DFT results

r2SCAN gives Li₄Tl₃Sn in I4/mmm a calculated band gap of 0.00 eV.